First-principles data

At the HSE06+SOC level, electrons in K2Pb2O3 (space group I213) shows a max. power factor/τ (Seebeck magnitude ≥ 100 μV/K, T = 300 K) of 2.7 ×10¹⁰ W/(m K² s) and a max. power factor/τ (Seebeck magnitude ≥ 100 μV/K, T = 600 K) of 11 ×10¹⁰ W/(m K² s). At the HSE06+SOC level, free holes in Ba3SbBO3 (space group P63/mmc) shows a maximum S²σ/τ at 300 K of 23 ×10¹⁰ W/(m K² s), a maximum S²σ/τ at 600 K of 30 ×10¹⁰ W/(m K² s) and a maximum S²σ/τ at 900 K of 32 ×10¹⁰ W/(m K² s). According to r2SCAN+SOC, free holes in K2Pt(CN)6 (space group P-31m) (remark: The holes are so heavy that they may hop rather than move in bands, which the calculation assumes) has a maximum S²σ/τ at 300 K of 2.0 ×10¹⁰ W/(m K² s), a maximum S²σ/τ at 600 K of 1.2 ×10¹⁰ W/(m K² s) and a maximum S²σ/τ at 900 K of 1.1 ×10¹⁰ W/(m K² s). At the r2SCAN+SOC level, free holes in Ag3AsO4 (space group C2/c) (remark: The undoped crystal's own electrons and holes change the coefficient by 10 μV/K or more up to 10¹⁹ per cm³ at 600 K and up to 10²⁰ at 900 K, and the second set's often at heavier doping and lower temperature too. Those values, of which some even have their sign reversed, hang on the gap, and on giving electrons and holes the same relaxation time. r2SCAN usually makes a gap too narrow. HSE06 gives these bands a gap of 1.28 eV) shows a maximum S²σ/τ at 300 K of 10 ×10¹⁰ W/(m K² s), a maximum S²σ/τ at 600 K of 17 ×10¹⁰ W/(m K² s) and a maximum S²σ/τ at 900 K of 19 ×10¹⁰ W/(m K² s). At the r2SCAN+SOC level, electrons in Zn4OS3 (space group P-43m) shows a maximum S²σ/τ at 300 K of 1.8 ×10¹⁰ W/(m K² s), a maximum S²σ/τ at 600 K of 5.3 ×10¹⁰ W/(m K² s) and a maximum S²σ/τ at 900 K of 12 ×10¹⁰ W/(m K² s). At the r2SCAN+SOC level, electrons in the conduction band of K2O2 (space group Cmce) shows a maximum S²σ/τ at 300 K of 9.2 ×10¹⁰ W/(m K² s), a maximum S²σ/τ at 600 K of 24 ×10¹⁰ W/(m K² s) and a maximum S²σ/τ at 900 K of 38 ×10¹⁰ W/(m K² s). According to HSE06+SOC, free holes in SrGaAsO (space group P63mc) has a max. power factor/τ (Seebeck magnitude ≥ 100 μV/K, T = 300 K) of 3.9 ×10¹⁰ W/(m K² s) and a max. power factor/τ (Seebeck magnitude ≥ 100 μV/K, T = 600 K) of 21 ×10¹⁰ W/(m K² s). According to HSE06+SOC, electrons in the conduction band of SrCdGe (space group Pnma) has a maximum S²σ/τ at 300 K of 13 ×10¹⁰ W/(m K² s), a maximum S²σ/τ at 600 K of 35 ×10¹⁰ W/(m K² s) and a maximum S²σ/τ at 900 K of 56 ×10¹⁰ W/(m K² s).